Calculated properties

Task: estimate the revTPSS result for Pd in Fm-3m.
Answer: conventional cell volume 58.36 Å³, number of atoms in the cell 4 and volume per atom 14.59 Å³